| crystal | space group | method | remark | net magnetic moment [μB/atom] |
|---|---|---|---|---|
| SrNi₂F₈ | C2 | r²SCAN+U | - | 0.18 |
| LuBi₇Sb₈O₃₂ | C2 | r²SCAN | - | 0.00 |
| EuMn₂As₂ | P3̄m1 | GGA-PBEsol | not the ground state | 2.25 |
| CeBiO₂Cl₂ | P4mm | r²SCAN+U | - | 0.17 |
| YFe2CoC | P4/mmm | HSE | - | 1.23 |
| CaPdGa | Pnma | r²SCAN | - | 0.00 |
| Co₆Ni₅Ir | Cmmm | r²SCAN | - | 1.31 |
| Ag₁₂Ti₅SnS₁₈ | P1 | r²SCAN+rVV10 | - | 0.00 |
| CrNi6Rh2 | C2/m | r²SCAN | - | 0.25 |
| LuCo4B4 | P42/nmc | r²SCAN | - | 0.00 |
| Ta₅W₁₇SiSb | I4mm | r²SCAN | - | 0.00 |
| RbMnUTe₃ | P2₁/m | r²SCAN+rVV10 | - | 0.00 |